* (112)-oriented tetragonal calcium disilicide surface, Si termination above Ca: DFT-r2SCAN surface formation energy 0.66 J m⁻²
* Rb4ZnSb2 (R-3m, rhombohedral): PET-OMAD-S (machine-learned potential) ΔEf -0.40 eV atom⁻¹
* W4GeSi7 (Pmm2, orthorhombic): DFT-HSE06 (remark: doubtful: it includes the strain energy of another functional's geometry) ΔEf -0.31 eV atom⁻¹
* α-zinc pyrovanadate (C2/c, monoclinic), Zn-on-vanadium antisite defect (Zn(V)): r2SCAN with HSE06 band edges (remark: further charges may be stable) charge-state transition level (2-/3-) referenced to the VBM 2.70 eV, charge-state transition level (2-/3-) under the CBM 1.33 eV